DFT results

| crystal | space group | case | method | S adsorption energy (HSE06+D4) [eV] |
|---|---|---|---|---|
| Tb2Te3 | Fddd | (001) facet | the study of adsorption in HSE06+D4 (starting from r2SCAN+rVV10's structures) | -0.29 |